When the (100) surface of Mn5Ga2Si (space group I4/mmm) is calculated with r2SCAN meta-GGA, the work function Φ is 4.51 eV.
When AgAu2Zn(110) surface (space group P4/mmm, no. 123) (thickness t = 6.3 Å) is calculated with HSE06 hybrid DFT, the work function Φ is 4.43 eV.